DFT results

Nb<sub>4</sub>SiSb<sub>2</sub> [No. 140], gap: HSE06 by Meep, on r²SCAN → mask's difference in best focus between two pitches 6.7 nm, contrast of the mask's dense lines 93.9 %